When Cu₃NaS₂ (Cmme, #67) is calculated with DFT-HSE06, the conventional cell volume (Z = 4) is 400.1 Å³ and the volume per atom is 16.67 Å³.
When PdMoZr₂ (P4/mmm, #123) is calculated with DFT-r2SCAN, the conventional cell volume (4 atoms) is 74.12 Å³ and the volume per atom is 18.53 Å³.